Compound & Space group & Case & measured & Theory & Remark & Result \\
\hline
Ga1 N5 Ti2 Zn2 & Cc & - & - & DFT-r2SCAN & - & average volume per atom 11.9 Å3/atom \\
N1 Pt1 Ti1 V2 & P4/mmm & - & - & DFT-r2SCAN & - & Vzz at the Ti nucleus -5.93 ×10²¹ V/m²; asymmetry parameter η of the Ti EFG tensor 0.09; magnitude of the Ti quadrupole coupling constant 35.4 MHz; highest zero-field quadrupole resonance frequency of the Ti nuclei 7.58 MHz; Vzz at the V nucleus -6.16 ×10²¹ V/m²; asymmetry parameter η of the V EFG tensor 0.06 \\
L12 HfPt3 & Pm-3m & -2.25% biaxial strain in the (001) plane & - & DFT-HSE06 & - & density of states N(E) averaged over approximately EF ± 0.2 eV 0.045 states/eV per atom; energy relative to the unstrained structure 20.45 meV/atom; mean in-plane normal stress in the tension-positive convention -9.759 GPa \\
Al2 La1 Pt2 & I4/mmm & - & - & MACE-MPA-0 (machine-learned potential) & - & average volume per atom 19.8 Å3/atom \\
Ca4 N2 Sn3 Sr3 & Cmmm & - & - & DFT-r2SCAN & - & Vzz at the N nucleus 1.48 ×10²¹ V/m²; asymmetry parameter η of the N EFG tensor 0.12; magnitude of the N quadrupole coupling constant 0.730 MHz; highest zero-field quadrupole resonance frequency of the N nuclei 0.570 MHz \\
Mg1 Te2 Zr1 & P6_3/mmc & - & - & DFT-r2SCAN & - & Debye temperature (elastic) 280.7 K \\
Co2 Sc1 Ti1 & P4/mmm & - & - & DFT-r2SCAN & - & C_abs/V of a small sphere in water (400–700 nm) 9.8 μm²/μm³; C_abs/V of a small sphere in water (700–1350 nm) 5.7 μm²/μm³ \\
Cl5 Cu1 Np1 & C2/c & - & - & r2SCAN+rVV10 & - & average volume per atom 28.1 Å3/atom \\
pyrochlore La2Hf2O7 & Fd-3m & nitrogen-on-oxygen substitution (N_O), crystallographic site 8a located at 0.12, 0.12, 0.12 & - & r2SCAN with HSE06 band edges & - & unpaired electron number in the q = +3 state 0.00; unpaired electron number in the q = +2 state 1; unpaired electron number in the q = +1 state 0.00; unpaired electron number in the q = 0 state 1; unpaired electron number in the q = -1 state 0.00 \\
Ga4 Ir1 Y1 & Cmcm & - & - & DFT-r2SCAN & - & free-carrier plasma energy without interband screening 4.70 eV; minimum Drude plasma frequency over polarization directions 3.46 eV; lowest plasmon excitation energy 14.93 eV; plasmonic quality factor −ε1/ε2 at 633 nm 0.07; percentage of solar radiation absorbed by an opaque slab 38 %; luminous transmittance of a 10 nm thick film 20 % \\
Te1 Y2 Zn2 & P-6m2 & - & - & DFT-PBEsol & - & min. optical phonon freq. at Γ (imag. as negative) 98.08 cm-1; phonon contribution to the basal-plane electrical resistivity at 300 K 46.23 micro-ohm cm; phonon resistivity ρph parallel to c at T = 300 K 97.30 micro-ohm cm; EPC constant λ 0.316; electron MFP at 300 K 6.003 nm \\
La3Cu4Zn7 & C2/m & - & - & DFT-r2SCAN & - & free-carrier plasma energy without interband screening 3.47 eV; minimum Drude plasma frequency over polarization directions 2.87 eV; lowest plasmon excitation energy 12.56 eV; plasmonic quality factor −ε1/ε2 at 633 nm 0.54; percentage of solar radiation absorbed by an opaque slab 33 %; luminous transmittance of a 10 nm thick film 24 % \\
Mn1 S2 & P-3m1 & biaxially strained by +3.6% in the (0001) plane, cell otherwise fixed & unstrained Mn1 S2 (pyrite, Pa-3): ordered moment = 5 μB (for Mn) & rev-vdW-DF2 & - & density of states N(E) averaged over approximately EF ± 0.2 eV 0.433 states/eV per atom; ⟨vF⟩ 2.050 10⁵ m/s; spin polarization ratio near the Fermi energy -66.61 %; largest atomic spin magnetic moment 2.894 μ_B; magnetocrystalline anisotropy energy (MAE, easy axis positive) -0.008 meV/atom; magnetocrystalline anisotropy energy density (positive for an easy axis) -0.071 MJ/m³ \\
Al5 As1 Ru6 & Immm & - & - & DFT-r2SCAN & - & Ru 4d contribution to N(EF) in states per eV per Ru atom 1.02; Al 3p contribution to N(EF) in states per eV per Al atom 0.12; As 4s contribution to N(EF) in states per eV per As atom 0.009; As 4p contribution to N(EF) in states per eV per As atom 0.11 \\
As3 Rh3 Sr2 & Immm & (116)-oriented surface & - & DFT-r2SCAN & - & surface energy σ 0.87 J/m^2 \\
As1 B2 Sb1 & R3m & uniaxial strain ∥ [1-100]: -1.5% & - & DFT-PBEsol & - & average volume per atom 15.6 Å3/atom \\
CuCdCl4·4H2O & P-1 & - & - & r2SCAN+rVV10 & - & ∂Eg/∂p -55.8 meV/GPa; calculated ∂Eg/∂(ln V) 1.52 eV; calculated direct band gap deformation potential ∂Eg,dir/∂ln V 1.50 eV; d(log moment)/d(log volume) 0.10; K 27.2 GPa \\
Mn2Hf3S8 & C2/m & at 300 K & - & DFT-r2SCAN & - & frequency below which phonons contribute 50% of κL 35 cm-1; frequency below which phonons contribute 90% of κL 101 cm-1 \\
Al6 Cd4 O12 S1 & I-43m & - & - & DFT-r2SCAN & signs depend on the cell's orientation & piezoelectric tensor component e14 0.18 C/m² \\
Mn2 O6 Zn1 & P-31m & evaluated at temperature T = 600 K & - & r2SCAN+U & - & median group velocity of heat-carrying phonons along the direction of highest thermal conductivity 2.8 km/s; median lifetime of heat-carrying phonons along the direction of highest thermal conductivity 2.3 ps \\
Ga1 In2 Mg8 & Immm & - & - & DFT-r2SCAN & - & hyperbolic window width 0.00 eV; ⟨ε2^inter⟩ (800–2500 nm) 49 \\
P-3m1 CaMg2Sb2(0001) on R-3m Ba3Nb2O8(0001) & - & - & - & r2SCAN+rVV10 & - & interfacial work of separation 0.84 J/m^2; shortest nearest-neighbor distance across the interface 2.01 Å; interface dipole 2.07 eV \\
Hf4NiGa & P4/mcc & (001) surface & - & DFT-r2SCAN & - & surface energy σ 2.05 J/m^2 \\
Zr4S2Se5Te & P3m1 & As substituting for S (site 1 of 2), 1 in 6 & - & DFT (LDA) & - & density of states N(E) averaged over approximately EF ± 0.4 eV 0.253 states/eV per atom \\
F8 Hf1 Si1 & Cccm & - & - & r2SCAN+rVV10 & - & ΔEf -3.70 eV per atom \\
H3 La2 N1 & C2/m & - & - & r2SCAN shifted to the HSE06 gap & - & refractive index at 589 nm in a direction 25° from the a axis 2.52; index of refraction for b-polarized light (589 nm) 2.54; index of refraction at 589 nm for light polarized 35° from the c-axis 2.56 \\
Hg2 Te3 Zn1 & Imm2 & - & - & Stillinger-Weber (force field) & - & min. optical phonon freq. at Γ (imag. as negative) 46.68 cm-1 \\
Ca2 S1 Se1 & R-3m & -1.5% (0001) biaxial strain & - & DFT-r2SCAN & - & min. optical phonon freq. at Γ (imag. as negative) 153.2 cm-1; average lattice thermal conductivity at 300 K 11.78 W/m·K; κ_lat ⊥ c at 300 K 11.95 W/m·K; κph ∥ c at 300 K 11.45 W/m·K; average κL at 300 K (isotopically pure) 12.62 W/m·K \\
Al3 C3 Lu1 & P6_3/mmc & - & - & DFT-r2SCAN & - & Vzz at the Lu nucleus -2.49 ×10²¹ V/m²; asymmetry parameter η of the Lu EFG tensor 0.00; magnitude of the Lu quadrupole coupling constant 210 MHz; highest zero-field quadrupole resonance frequency of the Lu nuclei 45.0 MHz \\
Ca2 La1 Nb1 O6 & I4/m & - & - & r2SCAN+D3(BJ)-ATM & - & orientationally averaged electronic relative permittivity εr,∞ 4.379; isotropically averaged refractive index n(λ → ∞) 2.093; birefringence (ne − no) 0.035 \\
MgZn3W4O16 & P2 & - & - & DFT-r2SCAN & - & bulk modulus B 158 GPa \\
Hg2 P4 Si1 Sn1 & I-4 & - & - & DFT-r2SCAN & - & second-order elastic constant C11 108 GPa; second-order elastic constant C12 54.9 GPa; second-order elastic constant C13 59.5 GPa; second-order elastic constant C33 103 GPa; second-order elastic constant C44 50.1 GPa; second-order elastic constant C66 48.8 GPa \\